Computed values

strontium aluminum nitride Sr3Al2N4 [Pnna, orthorhombic]; r2SCAN meta-GGA; unit cell volume (Z = 4): 564.1 Å³; volume per atom: 15.67 Å³
Ba2ZnSi2O7 [C2/c]; revPBE; unit cell volume (Z = 4): 757.4 Å³; volume per atom: 15.78 Å³
HT-CoLiO2; BEEF-vdW; unit cell volume (hexagonal axes, Z = 3): 99.72 Å³; volume per atom: 8.310 Å³
LaAgSeSO8 [P3m1]; GGA-PBEsol; unit cell volume (Z = 1): 186.9 Å³